[PET-MAD-S 1.6 (machine-learned potential)] NbAgP2 (R-3m) (remark: doubtful: it relaxed to a cell whose proportions differ from the given one's by over 8%): volume of the conventional unit cell (hexagonal axes, 12 atoms) = 212.9 Å³
[r2SCAN meta-GGA] SmCuAl (P-62m): volume of the unit cell (9 atoms) = 178.1 Å³
[r2SCAN meta-GGA] Al4Co (I4/m): volume of the conventional unit cell = 138.2 Å³, number of atoms in the cell = 10, volume per atom = 13.82 Å³
[PET-OMAD-S (machine-learned potential)] 2H-GaAgO2: unit cell volume = 95.44 Å³, number of formula units Z = 2, volume per atom = 11.93 Å³